First-principles data

orthorhombic Ti3GeO8 (#21) was studied in r²SCAN, where its rate of change of the top mode's frequency with pressure equals 5.6 cm-1/GPa, its Gruneisen parameter of the highest phonon mode equals 1.32, its lowest Grüneisen parameter among modes from 50 cm-1 upward equals -5.4 and its B0 equals 196 GPa.
hexagonal Ba3CaRu2O9 (#194) was studied in r²SCAN, where its rate of change of the top mode's frequency with pressure equals 7.3 cm-1/GPa, its Gruneisen parameter of the highest phonon mode equals 0.94, its lowest Grüneisen parameter among modes from 50 cm-1 upward equals -2.0 and its B0 equals 104 GPa.
Within r2SCAN+rVV10, InMo3Te3 (P63/m) is found to have a rate of change of the top mode's frequency with pressure of 0.3 cm-1/GPa, a Gruneisen parameter of the highest phonon mode of 0.03, a lowest Grüneisen parameter among modes from 50 cm-1 upward of 0.03 and a B0 of 35 GPa.
Within r²SCAN, orthorhombic La2SiO4Te (#57) is found to have a rate of change of the top mode's frequency with pressure of 5.2 cm-1/GPa, a Gruneisen parameter of the highest phonon mode of 0.60, a lowest Grüneisen parameter among modes from 50 cm-1 upward of -0.1 and a B0 of 108 GPa.
Within r²SCAN, orthorhombic Ba4InSbO8 (#65) is found to have a rate of change of the top mode's frequency with pressure of 10.1 cm-1/GPa, a Gruneisen parameter of the highest phonon mode of 1.49, a lowest Grüneisen parameter among modes from 50 cm-1 upward of 0.21 and a B0 of 105 GPa.
Within r²SCAN, tetragonal Y5Ir3 (#130) is found to have a rate of change of the top mode's frequency with pressure of 2.8 cm-1/GPa, a Gruneisen parameter of the highest phonon mode of 1.08, a lowest Grüneisen parameter among modes from 50 cm-1 upward of 0.5 and a B0 of 88 GPa.
Within r²SCAN, monoclinic NaTm(SO4)2 (#11) is found to have a rate of change of the top mode's frequency with pressure of 7.8 cm-1/GPa, a Gruneisen parameter of the highest phonon mode of 0.22, a lowest Grüneisen parameter among modes from 50 cm-1 upward of -2.1 and a B0 of 36 GPa.
Within r2SCAN+rVV10, hexagonal Na3Sr3GaP4 (#186) is found to have a rate of change of the top mode's frequency with pressure of 7.1 cm-1/GPa, a Gruneisen parameter of the highest phonon mode of 0.97, a lowest Grüneisen parameter among modes from 50 cm-1 upward of 0.5 and a B0 of 42 GPa.